Simulation summary

crystal & theory & remark & result \\
\hline
Pm-3m Sr3BiN(110) on Fd-3m MgIn2S4(100) & r2SCAN+rVV10 with HSE06 band edges & - & valence band discontinuity ΔE$_{v}$ (positive if higher in Sr$_{3}$BiN) 2.03 eV; conduction band discontinuity ΔE$_{c}$ (positive if higher in Sr$_{3}$BiN) 0.03 eV \\
cubic CaS (100)/cubic ZnSe (100) heterostructure & r2SCAN+rVV10 with HSE06 band edges & - & valence band discontinuity ΔE$_{v}$ (positive if higher in CaS) -0.793 eV; conduction band discontinuity ΔE$_{c}$ (positive if higher in CaS) 0.261 eV \\
trigonal SiO$_{2}$ (01$\bar{1}$1)/quartz-type AlAsO$_{4}$ (01$\bar{1}$2) heterostructure & r2SCAN+rVV10 with HSE06 band edges & - & valence band discontinuity ΔE$_{v}$ (positive if higher in SiO$_{2}$) 0.326 eV; conduction band discontinuity ΔE$_{c}$ (positive if higher in SiO$_{2}$) 1.96 eV \\
trigonal Pr$_{2}$O$_{2}$S (0001)/tetragonal CuGaSe$_{2}$ (101) heterostructure & r2SCAN+rVV10 with HSE06 band edges & 4f levels left out & valence band discontinuity ΔE$_{v}$ (positive if higher in Pr$_{2}$O$_{2}$S) -1.28 eV; conduction band discontinuity ΔE$_{c}$ (positive if higher in Pr$_{2}$O$_{2}$S) 1.23 eV \\